Computed values

HSE06 + SOC predicts that electrons in BaGeOF4 (Pbcm) has a thermoelectric power (TEP) at 300 K with doping of 1e+18 per cubic centimetre of -416 uV/K, a thermoelectric power (TEP) at 300 K with doping of 1e+19 per cubic centimetre of -224 uV/K and a thermoelectric power (TEP) at 300 K with doping of 1e+20 per cubic centimetre of -75 uV/K.
HSE06 + SOC gives electrons in AuInS2 (P63/mmc) a thermoelectric power (TEP) at 300 K with doping of 1e+18 per cubic centimetre of -307 uV/K, a thermoelectric power (TEP) at 300 K with doping of 1e+19 per cubic centimetre of -134 uV/K and a thermoelectric power (TEP) at 300 K with doping of 1e+20 per cubic centimetre of -77 uV/K.